Simulation summary

Sr2CuWO6 (Fm-3m, cubic) | PET-OMAD-S (machine-learned potential) | unit cell volume 490.6 Å³ | number of atoms in the cell 40 | volume per atom 12.26 Å³
La2CdSi (Pmmm, orthorhombic) | MS-B86bl | unit cell volume 109.4 Å³ | number of formula units Z 1 | volume per atom 27.36 Å³
Nb5WSn2 (P-4m2, tetragonal) | r2SCAN+SOC | volume of the unit cell 146.0 Å³ | number of atoms in the cell 8
orthorhombic Ca2Ge | r²SCAN | unit-cell volume 333.4 Å³ | number of formula units Z 4
Zn3WS6 (Fm-3m, cubic) | PET-OMat-S (machine-learned potential) | unit cell volume (Z = 4) 858.7 Å³ | volume per atom 21.47 Å³
In3Sb3SeTe4S4 (Cm, monoclinic) | PBE+D3(BJ) | volume of the unit cell (30 atoms) 802.3 Å³ | volume per atom 26.74 Å³
La2CuAu2 (Immm, orthorhombic) | r²SCAN | cell volume V 244.5 Å³ | number of atoms in the cell 10 | volume per atom 24.45 Å³
AuPd4 (I4/mmm, tetragonal) | MS-B86bl | unit cell volume (Z = 2) 153.0 Å³
Zn2In3 (P-3m1, trigonal) | LDA | volume of the unit cell (Z = 1) 107.7 Å³
SrZrP2O8 (P-3m1, trigonal) | r²SCAN | unit-cell volume (12 atoms) 168.6 Å³ | volume per atom 14.05 Å³
CsIF (I4/mmm, tetragonal) | SG4 | cell volume (Z = 4) 410.4 Å³
Ta12Pt2AgAl (P2/m, monoclinic) | MACE-MPA-0 (machine-learned potential) | unit cell volume (Z = 1) 276.2 Å³
SrAg2 (P6/mmm, hexagonal) | r²SCAN | unit cell volume (3 atoms) 79.97 Å³
NaLi2AlH6 (P2_1, monoclinic) | r²SCAN | cell volume 181.0 Å³ | number of formula units Z 2
Ta3In (P4/nmm, tetragonal) | r2SCAN+rVV10 | volume of the unit cell (Z = 2) 152.3 Å³ | volume per atom 19.04 Å³
HgCdTe2 (Pmc2_1, orthorhombic) | PET-OMat-S (machine-learned potential) | cell volume 293.4 Å³ | number of formula units Z 2 | volume per atom 36.68 Å³
Hf20Ag3Sn12Ge (P-31m, trigonal) | r²SCAN | unit cell volume (36 atoms) 751.3 Å³ | volume per atom 20.87 Å³
YScBr6 (R3, rhombohedral) | r2SCAN+D4 | volume of the conventional unit cell (hexagonal axes) 789.1 Å³ | number of atoms in the cell 24 | volume per atom 32.88 Å³
RbCoI4 (P-1, triclinic) | r2SCAN+U+rVV10 | conventional cell volume 500.3 Å³ | number of formula units Z 2
In3VO4 (Imm2, orthorhombic) | HSE06 | cell volume V 309.6 Å³ | number of formula units Z 2
Co3Pt5 (P4/mmm, tetragonal) | EAM (force field) | cell volume (8 atoms) 107.4 Å³
AgAlS2 (R3m) | PBEsol | unit cell volume (hexagonal axes) 215.7 Å³ | number of formula units Z 3
CsRb3Pd2H8 (P-4, tetragonal) | SCAN | unit cell volume 301.3 Å³ | number of formula units Z 1
PdSe2 (Pa-3) | rVV10 | unit-cell volume 254.3 Å³ | number of formula units Z 4
Gd2BrCl3 (P-3m1) | r2SCAN+rVV10 | unit cell volume 322.1 Å³ | number of formula units Z 2
SrCaRu2O6 (I-42m, tetragonal) | PET-OMat-S (machine-learned potential) | volume of the conventional unit cell (20 atoms) 241.0 Å³
TiTa2Nb6 (C2/m, monoclinic) | r²SCAN | unit cell volume 322.5 Å³ | number of formula units Z 2 | volume per atom 17.92 Å³
Ru3Ge2 (P-6m2, hexagonal) | r²SCAN | unit cell volume 77.50 Å³ | number of formula units Z 1
GeBi2Se2Te2 (I-4m2, tetragonal) | WC | unit cell volume 430.2 Å³ | number of formula units Z 2
MgFe3Co3P4 (P-6m2, hexagonal) | r²SCAN | unit cell volume 125.6 Å³ | number of atoms in the cell 11
Nb2VCN2 (Amm2, orthorhombic) | r²SCAN | volume of the unit cell 123.8 Å³ | number of formula units Z 2 | volume per atom 10.31 Å³
Ga2AlBAs4 (R3m, rhombohedral) | r2SCAN+SOC | volume of the unit cell (hexagonal axes) 492.9 Å³ | number of formula units Z 3 | volume per atom 20.54 Å³